CrTiTaO6 (chromium titanium tantalum oxide) [P42nm]
functional: r²SCAN+U
mean phonon frequency (Cr): 308 cm-1
mean phonon frequency (Ti): 293 cm-1
mean phonon frequency (Ta): 158 cm-1
mean phonon frequency (O): 462 cm-1

intermetallic FeNi [Pmmn]
functional: r2SCAN meta-GGA
energy of formation: -0.04 eV per atom

AgW3O9F [Cc]
functional: r²SCAN shifted to the HSE06 gap
refractive index at long wavelengths: 2.28
electronic permittivity: 5.18
refractive index at 589 nm: 2.42
birefringence at long wavelengths: 0.136
birefringence at 589 nm: 0.202
Abbe number: 8.9

GdAgGe [P-62m]
functional: optB88-vdW
net moment: 2.34 μB per atom

Ga3As2Sb [Immm]
functional: rev-vdW-DF2
theoretical band gap: 0.00 eV

K2Y2TeS6 [C2/m]
functional: r²SCAN+rVV10
electron density of states mass: 4.2 m_e
effective density of conduction states at 300 K: 2.2e+20 per cm³
distance to the next conduction band: 0.07 eV
hole mass: 1.7 m_e
hole density of states mass: 4.9 m_e
effective density of valence states at 300 K: 2.8e+20 per cm³

LiWSbO6 [Pbcn]
functional: r²SCAN shifted to the HSE06 gap
onset of direct absorption at 1 per μm: 4.60 eV
theoretical onset above band gap: 0.38 eV
onset of direct absorption at 10 per μm: 5.57 eV
direct absorption at 589 nm: 0.00 per μm
efficiency of an ideal solar cell 0.5 μm thick by direct absorption: 0.0 %

YSbO4 [I41/amd]
functional: GGA-PBEsol
lowest optical phonon at the zone centre (negative if imaginary): 53.83 cm⁻¹
mean electronic relative permittivity: 4.056
long-wavelength refractive index (mean over directions): 2.014
birefringence (extraordinary less ordinary index): 0.178

Li2O (lithium oxide) [P42/mnm]
functional: r2SCAN meta-GGA
mean electron mass: 0.60 electron masses

InAl5As3P3 [P3m1], -1% biaxial strain in the (0001) plane
functional: HSE06 hybrid DFT
remark: without LO-TO splitting
top optical phonon: 472 cm⁻¹

CoTa2F12 (cobalt tantalum fluoride) [P-1]
functional: r²SCAN+U+rVV10
field gradient Vzz (Co): 9.26 ×10²¹ V/m²
field gradient's asymmetry (Co): 0.09
quadrupole coupling size (Co): 94.1 MHz
highest NQR line (Co): 20.1 MHz
field gradient Vzz (Ta): 5.24 ×10²¹ V/m²
field gradient's asymmetry (Ta): 0.37

SrTa2O6 (strontium tantalum oxide) [P4/mmm]
functional: optB88-vdW
energy of formation: -3.46 eV per atom

BiInBr4 (bismuth indium bromide) [C2/c]
functional: r²SCAN+rVV10
mean Bader charge (Bi): 1.49 e
mean Bader charge (In): 0.74 e
mean Bader charge (Br): -0.56 e

In2Al2PSb3 [P-4m2]
functional: GGA-PBEsol
energy of formation: -0.11 eV per atom

RaTe3 [P-421m]
functional: HSE06 hybrid DFT
theoretical band gap: 1.60 eV

Sr2RhO4 (strontium rhodium oxide) [I41/acd]
functional: r2SCAN meta-GGA
mean on site force constant (Sr): 112 N/m
mean on site force constant (Rh): 458 N/m
mean on site force constant (O): 148 N/m

AgInS2 [R-3m], interstitial S, in the growth that favours it most
functional: r²SCAN with HSE06 band edges
remark: further charges may be stable
formation energy with Fermi level at valence band top (charge 0): 0.82 eV

intermetallic HfIrAuZn [I-4m2]
functional: r2SCAN meta-GGA
field gradient's asymmetry (Hf): 0.00
field gradient Vzz (Zn): 1.21 ×10²¹ V/m²
field gradient's asymmetry (Zn): 0.00

intermetallic La6Pt5Au [C2/m]
functional: r2SCAN meta-GGA
states at Fermi level with spin-orbit coupling: 0.51 per eV per atom

intermetallic Sr4In5Sn6 [Cmc21]
functional: r2SCAN meta-GGA
mean Bader charge (Sr): 1.38 e
mean Bader charge (In): -0.02 e
mean Bader charge (Sn): -0.90 e

zinc-blende GaSb [F-43m], Si on Sb's site next to a vacancy of Sb
functional: HSE06 hybrid DFT
remark: Si_Sb–v_Sb(-2) can rearrange into a lower defect; the host may rearrange around Si_Sb–v_Sb(-2); Si_Sb–v_Sb can rearrange into a lower defect; shallow levels aren't counted
lowest stable charge: -2 e

intermetallic TiV2Ni [P4mm]
functional: r2SCAN meta-GGA
remark: With all its spins parallel, the crystal lies 26 meV per spin above this order in r2SCAN, which is far less than in the model. So its spins don't follow the model, and none of these values can be relied on
Neel temperature: 217 K
mean field temperature: 414 K
Curie Weiss temperature: -541 K
magnon bandwidth: 270 meV
fastest magnon speed: 78 km/s
slowest magnon speed: 36 km/s

Ti2PtSi2 (titanium platinum silicide) [Immm]
functional: PET-OMat-S (machine-learned potential)
lowest optical phonon at the zone centre (negative if imaginary): 121.1 cm⁻¹

Nd4O4Se3 [Amm2]
functional: r²SCAN+SOC
undoped Seebeck coefficient (900 K): -341 μV/K

I4/mmm Bi2O2Se(112) on I4/mmm Sr2ZnN2(110)
functional: r²SCAN+rVV10
work of separation: 1.14 J/m²
shortest distance across: 2.26 Å
interface dipole: 0.98 eV

HgZnSeS [R3m], free holes
functional: HSE06+SOC
Seebeck coefficient at 300 K (doping 1e+18 per cm³): 501 μV/K
Seebeck coefficient at 300 K (doping 1e+19 per cm³): 310 μV/K
Seebeck coefficient at 300 K (doping 1e+20 per cm³): 147 μV/K
Seebeck coefficient at 300 K (doping 1e+21 per cm³): 54 μV/K

BaZn(BO3)F [P-6]
functional: r2SCAN meta-GGA
electronic permittivity: 2.90
ionic permittivity: 6.92
refractive index: 1.70
birefringence: 0.045
reflectance below the gap: 0.068
electronic polarisability: 8.82 Å³ per formula unit

RbH2I [Pmmn]
functional: r²SCAN+D3(BJ)
theoretical band gap: 4.91 eV

Pd2S (palladium sulfide) [Pn-3m]
functional: r2SCAN meta-GGA
volume: 21.9 Å³ per atom

W2Se3S [P-6m2]
functional: HSE06+SOC
undoped conductivity over relaxation time (a, 600 K): 0.0055 ×10¹⁸ per Ω m s
undoped conductivity over relaxation time (a, 900 K): 0.11 ×10¹⁸ per Ω m s

amorphous Te-Se-Sb-S (24 at.% Se, 22 at.% Sb and 22 at.% S, balance Te)
functional: r²SCAN+rVV10
remark: a learned potential made the glass
harmonic heat capacity (500 K): 0.262 J/(g K)
harmonic heat capacity (600 K): 0.263 J/(g K)

AgTiO2 (silver titanium oxide) [P63/mmc]
functional: r²SCAN+U
volume: 14.7 Å³ per atom